[r²SCAN+U] AlO6Sr2W [I4/mmm]: rate of change of the band gap with pressure = -10.5 meV/GPa, calculated band-gap deformation potential dE_g/d ln V = 1.96 eV, calculated slope of the minimum direct gap vs. ln(V/V0) = 1.95 eV, logarithmic volume derivative of the magnetic moment = 0.32, hydrostatic bulk modulus = 188 GPa
[r²SCAN+rVV10] ordered Mg0.5Cd0.5Se [Pc]: rate of change of the band gap with pressure = 57.9 meV/GPa, calculated band-gap deformation potential dE_g/d ln V = -2.57 eV, calculated slope of the minimum direct gap vs. ln(V/V0) = -2.57 eV, hydrostatic bulk modulus = 44.3 GPa
[r²SCAN+rVV10] AlCuHg2Te4 [Pmn21]: rate of change of the band gap with pressure = 71.0 meV/GPa, calculated band-gap deformation potential dE_g/d ln V = -3.50 eV, calculated slope of the minimum direct gap vs. ln(V/V0) = -3.50 eV, hydrostatic bulk modulus = 49.3 GPa
[r²SCAN+U] BaCoO8V2 [P-3]: rate of change of the band gap with pressure = -2.2 meV/GPa, calculated band-gap deformation potential dE_g/d ln V = 0.10 eV, calculated slope of the minimum direct gap vs. ln(V/V0) = 0.16 eV, logarithmic volume derivative of the magnetic moment = 0.26, hydrostatic bulk modulus = 45.3 GPa
[r²SCAN+rVV10] SSe2 [P1]: rate of change of the band gap with pressure = -244 meV/GPa, calculated band-gap deformation potential dE_g/d ln V = 3.11 eV, calculated slope of the minimum direct gap vs. ln(V/V0) = 1.38 eV, hydrostatic bulk modulus = 12.8 GPa
[r²SCAN+rVV10] C8H2Cu2N12O [C2/c]: rate of change of the band gap with pressure = -170 meV/GPa, calculated band-gap deformation potential dE_g/d ln V = 4.19 eV, calculated slope of the minimum direct gap vs. ln(V/V0) = 4.19 eV, logarithmic volume derivative of the magnetic moment = 0.15, hydrostatic bulk modulus = 24.7 GPa
[r²SCAN+rVV10] C10H11CoNO8 [P21]: rate of change of the band gap with pressure = -30.0 meV/GPa, calculated band-gap deformation potential dE_g/d ln V = 0.81 eV, calculated slope of the minimum direct gap vs. ln(V/V0) = 0.77 eV, logarithmic volume derivative of the magnetic moment = 0.00, hydrostatic bulk modulus = 27.0 GPa
[r²SCAN+rVV10] CsPS5V [P-1]: rate of change of the band gap with pressure = -27.5 meV/GPa, calculated band-gap deformation potential dE_g/d ln V = 0.22 eV, calculated slope of the minimum direct gap vs. ln(V/V0) = 0.36 eV, logarithmic volume derivative of the magnetic moment = 0.09, hydrostatic bulk modulus = 8.1 GPa